RbNaZrTe3 (C2/c) was studied in r2SCAN+rVV10, where its energy above the hull (EAH) equals 43 meV per atom, its atomization energy per atom equals 3.71 eV atom⁻¹, its mass per unit volume equals 4.36 g/cm3 and its spin-orbit-corrected formation energy per atom equals -1.124 eV atom⁻¹. Hf3MnRu2 (P4/mmm) was studied in r2SCAN, where its volume scaling exponent of the magnetic moment equals 2.71 and its bulk modulus of elasticity equals 153 GPa. CaIn₂S₄ (Cccm) (at 300 kelvin) was studied in r2SCAN, where its κ-weighted median phonon group velocity for transport along the most conductive direction equals 2.1 km/s and its median lifetime of heat-carrying phonons along the direction of highest thermal conductivity equals 5.1 ps. ZnAl₄P₄S (R3m) was studied in rSCAN, where its calculated bandgap energy equals 1.92 eV.